* vanadyl molybdate (P4/n, tetragonal): r2SCAN+rVV10 total magnetization per formula unit 0.00 μB
* molybdenum(II) iodide (Cmce, orthorhombic): r2SCAN+U+rVV10 total magnetization per formula unit 0.00 μB
* InGa₂Te₃ (C2/m, monoclinic): r2SCAN+rVV10 total magnetization per formula unit 0.00 μB
* MgCoMn2B (P4/mmm): BEEF-vdW (remark: another spin order may be lower) total magnetization per formula unit 6.1 μB
* GdPd2Ga3 (P6/mmm): DFT-r2SCAN total magnetization per formula unit 0.00 μB
* magnesium thioaluminate (P2₁/m, monoclinic): DFT-r2SCAN total magnetization per formula unit 0.00 μB
* Ca₄Al₂Si₂O₁₁ (C2, monoclinic): r2SCAN+rVV10 total magnetization per formula unit 0.00 μB
* YAl(BO3)2 (R-3): DFT-r2SCAN total magnetization per formula unit 0.00 μB
* MnVSiO₄ (Pnma, orthorhombic): r2SCAN+U total magnetization per formula unit 2.00 μB
* Sr₂TiRuO₆ (P4/mmm, tetragonal): DFT-PBE (remark: other calculations of this phase find no net moment) total magnetization per formula unit 0.71 μB
* C₂₈H₃₀O₂N₈Se₈S₄ (P-1, triclinic): HSE06+D3 total magnetization per formula unit 0.00 μB
* CuNiF7 (Imma): DFT-r2SCAN total magnetization per formula unit 0.00 μB
* Sr₃Ir (Pnma, orthorhombic): vdW-DF-cx total magnetization per formula unit 0.00 μB
* VBO₄ (I-4, tetragonal): DFT-PBEsol total magnetization per formula unit 0.00 μB
* HgInAsSe (R3m, rhombohedral): r2SCAN+rVV10 total magnetization per formula unit 0.00 μB
* PbZnF₆ (R-3, rhombohedral): DFT-r2SCAN total magnetization per formula unit 0.00 μB